| compound | space group | method | result |
|---|---|---|---|
| SnGe7Te4 | Cm | r²SCAN+rVV10 | unit-cell volume 688.0 Å³; number of atoms in the cell 24; volume per atom 28.67 Å³ |
| Sn3PtS4Se2Te2 | P1 | r²SCAN+D3(BJ) | unit cell volume 299.5 Å³; number of formula units Z 1 |